Computed values

## carbon suboxide [Cmce]
rev-vdW-DF2 results
unit cell volume (Z = 4): 295.5 Å³

## galena (lead sulfide) [Fm-3m]
DFT (r2SCAN) results
unit-cell volume (8 atoms): 213.1 Å³
volume per atom: 26.64 Å³

## LiVF3 [R-3]
DFT (PBEsol) results
cell volume (hexagonal axes, 30 atoms): 304.3 Å³
volume per atom: 10.14 Å³

## K3NaMoWO8 [P3m1]
SOGGA results
conventional cell volume: 238.8 Å³
number of formula units Z: 1
volume per atom: 17.06 Å³